First-principles data

## MnNbS4 [P2/m]
DFT-HSE06 results
calculated electronic band gap: 0.0 eV

## Sr2MgCu3Sb4 [P-4m2]
DFT-r2SCAN results
modulus of the magnesium nuclear quadrupole coupling e²Qq/h: 1.63 MHz
position of the highest-frequency peak in the magnesium NQR spectrum: 0.490 MHz

## Ga4AlSb5 [R3m], native antimony interstitial (Sb(i))
r2SCAN+rVV10 with HSE06 band edges results
ZPL energy for electron capture by the 0 charge state: 0.52 eV
reorganization energy for electron capture by the q = 0 defect: 0.31 eV

## CaYRh2As2 [P-3m1]
DFT-r2SCAN results
Vzz(Ca): -0.74 ×10²¹ V/m²
quadrupole asymmetry parameter for calcium: 0.00
modulus of the calcium nuclear quadrupole coupling e²Qq/h: 0.727 MHz
position of the highest-frequency peak in the calcium NQR spectrum: 0.156 MHz
Vzz(Y): -1.65 ×10²¹ V/m²
quadrupole asymmetry parameter for yttrium: 0.00

## kesterite Cu2ZnSnSe4, tin antisite on the zinc site (Sn(Zn))
r2SCAN with HSE06 band edges results
remark: further charges may be stable
0–0 transition energy for hole capture starting from charge state +1: 0.52 eV
relaxation energy for hole capture in charge state +1: 0.21 eV
mean energy of the phonons coupled to hole capture by a centre of charge +1: 18 meV
S (Huang–Rhys, lower bound) for h⁺ capture at q = +1: 11.9
classical barrier ΔEb for non-radiative hole capture in the +1 charge state: 0.11 eV
free-to-bound emission peak (radiative hole capture, initial q = +1): 0.31 eV

## Mg2GaSi [Amm2], -2.25% strain along [100], no Poisson relaxation
DFT-r2SCAN results
lowest zone-center optical phonon frequency (negative if imaginary): 132.3 cm-1

## Ti6ON5 [C2/m]
DFT-r2SCAN results
hyperbolic spectral bandwidth Δ(ħω): 0.00 eV
avg. Im ε_inter for λ from 800 to 2500 nm: 46

## Tl2MnGaO6 [P1]
DFT-r2SCAN results
mean atomic volume: 12 A^3/atom

## P-6m2 InSe(0001) on Fm-3m CaS(100)
r2SCAN+rVV10 with HSE06 band edges results
barrier height for holes going from InSe to CaS: -0.12 eV
barrier height for electrons going from CaS to InSe: -2.41 eV

## pyrope (Mg3Al2Si3O12)
RPBE results
remark: the highest polar mode's
TO phonon frequency at Γ: 911 cm-1

## LiAgPu2S4 [P2/m]
DFT-HSE06 results
calculated minimum direct band gap: 2.12 eV

## CS2O3F2 [P3_121], (11-21) slab
r2SCAN+D4 results
γ_surf: 0.1 J/m2

## Pb2HgSSe2 [P3m1]
DFT-HSE06 results
calculated Eg^dir: 1.256 eV

## LaH2Cl [R-3m]
rev-vdW-DF2 results
electron effective mass: 3.04 m_e

## MoCuAl [Fmmm], with the lattice vectors of RuCuAl
r2SCAN+rVV10 results
D(E) averaged from about 0.2 eV below to about 0.2 eV above EF: 0.438 states/eV per atom

## InSn2Bi [Fm-3m]
r2SCAN+rVV10 results
nearest-neighbour In–Sn distance: 3.30 Å
nearest-neighbour Sn–Bi distance: 3.30 Å

## CaMg5Ga2 [Immm], Si substituting for Ga, 1 in 6
DFT-r2SCAN results
average of the 9 shortest interatomic distances from the doping site: 2.881 Å
atomic volume change ΔΩ/Ω0: -0.749 %

## BaInPb [P6_3/mmc]
r2SCAN+rVV10 results
total magnetic moment per atom: 0.0 μB per atom

## Mg2Zn2Se3Te [Cm]
r2SCAN+D3(BJ) results
mean atomic volume: 26 A^3/atom

## AlB2-type ZrB2
MS2 results
formation energy from the elements: -1.0 eV per atom
measured: formation enthalpy = -326.6 kJ/mol (AlB2 type (C32))

## YCo4Ga [F-43m]
DFT-r2SCAN results
calculated electronic band gap: 0.0 eV

## Ba5SrSb4 [C2/m]
r2SCAN+rVV10 results
density of states at the Fermi energy: 0.044 per eV per atom

## AgSe6Br2 [P-1]
DFT-HSE06 results
calculated minimum direct band gap: 0.69 eV

## Sr2AgAs [R-3m]
DFT-PBEsol results
stiffness matrix element C13: 21.18 GPa
stiffness matrix element C33: 26.95 GPa
stiffness matrix element C44: 20.81 GPa
Poisson's ratio (Hill): 0.265
longitudinal acoustic velocity (polycrystalline average): 3.229 km/s
shear sound speed (polycrystalline): 1.827 km/s